{"formula": "O6Pb2TcTi", "sg": "Pnc2, #30", "xc": "r2SCAN+U", "total magnetic moment per formula unit [μB]": 0.00}
{"formula": "Tl2Mn2(SO4)3", "sg": "P213", "xc": "r2SCAN+U+rVV10", "remark": "the magnetic order is undecided", "total magnetic moment per formula unit [μB]": 0.00}
{"formula": "Ni14IrZn5N4", "sg": "P4/m", "xc": "DFT (r2SCAN)", "remark": "the magnetic order is undecided", "total magnetic moment per formula unit [μB]": 3.20}
{"formula": "Ge3InN5", "sg": "P21/c, #14", "xc": "DFT (r2SCAN)", "total magnetic moment per formula unit [μB]": 0.00}
{"formula": "NbTc2Ti", "sg": "Fm-3m, #225", "xc": "r2SCAN+rVV10", "total magnetic moment per formula unit [μB]": 0.00}
{"formula": "Co23Lu6", "sg": "Fm-3m, #225", "xc": "DFT (r2SCAN)", "total magnetic moment per formula unit [μB]": 33.67}
{"formula": "Mg2TiAu3", "sg": "P4/mmm", "xc": "MS-PBEl", "remark": "other calculations of this phase find no net moment", "total magnetic moment per formula unit [μB]": 1.05}
{"formula": "Cr2PdRb2Te4", "sg": "Fmmm, #69", "xc": "HSEsol", "total magnetic moment per formula unit [μB]": 0.00}